Calculated properties

Within r2SCAN meta-GGA, CsV3O12Se2 (space group P63) is found to have a m_e* (∥ ab) of 7.0 m_0 and an electron effective mass m_e* along the c direction of 26 m_0. Within r2SCAN meta-GGA, Mg7H4P6O24 (space group P-1) is found to have an effective electron mass at 6° to the b* axis of 0.47 m_0, a m_e* at 6° from c of 0.50 m_0 and a CB effective mass m_e* at 18° from the a* direction of 0.51 m_0. Cu3LuBa2O6 (space group P4/mmm) was studied in r2SCAN meta-GGA, where its m_e* (∥ ab) equals 0.68 m_0 and its electron effective mass m_e* along the c direction equals 29 m_0. Within r2SCAN+U, CrMnO3 (space group P-1) is found to have a m_e* at 13° from c of 2.6 m_0, an electron effective mass m_e* at 15° to [110] of 4.4 m_0 and an electron effective mass m_e* at 15° to [1−10] of 12 m_0. Within r2SCAN+rVV10, RbNaPuS3 (space group P21/m) is found to have an electron effective mass along b of 7.3 m_0 and an effective electron mass at 17° to the ab-plane normal of 14 m_0. Within r2SCAN+U, MnNiCa3O6 (space group R-3c) is found to have a m_e* (∥ ab) of 4.1 m_0 and an electron effective mass m_e* along the c direction of 4.8 m_0. orthorhombic TeF6 was studied in r2SCAN+rVV10, where its electron effective mass along b equals 1.1 m_0, its electron mass parallel to the a-axis equals 1.1 m_0 and its electron effective mass m_e* along the c direction equals 1.1 m_0. Cu3Ca2O5 (space group Cmmm) was studied in r2SCAN meta-GGA, where its electron mass parallel to the a-axis equals 1.1 m_0, its electron effective mass along b equals 5.4 m_0 and its electron effective mass m_e* along the c direction equals 11 m_0.